{"compound": "lithium calcium fluoride LiCaF3", "space_group": "No. 221", "method": "DFT-LDA", "volume of the unit cell (5 atoms) [Å³]": 48.43}